We ran PBE+U on BaCr2Ga2O7 (C2/c) and found that its cell volume V is 769.0 Å³ and its number of formula units Z is 4.
When PbMn3Cr4O12 (No. 204) is calculated with PBE+U, the cell volume is 424.8 Å³ and the number of atoms in the cell is 40.
We ran DFT-PBEsol on hexagonal niobium diboride and found that its unit-cell volume (Z = 1) is 27.22 Å³.
When Ba2TiNbS6 (P-3m1) is calculated with SevenNet-0 (machine-learned potential), the cell volume (Z = 1) is 237.2 Å³.
We ran SCAN on Sr2LaTaO6 (P21) and found that its volume of the unit cell (Z = 2) is 296.6 Å³.
When NiZn2 (No. 123) is calculated with DFT (r2SCAN), the volume of the unit cell (Z = 1) is 43.71 Å³.
We ran r²SCAN+rVV10 on V4Mo3W (No. 69) and found that its volume of the unit cell is 459.1 Å³ and its number of formula units Z is 4.
We ran DFT (r2SCAN) on TiCrN2 (No. 123) and found that its conventional cell volume is 36.87 Å³ and its number of formula units Z is 1.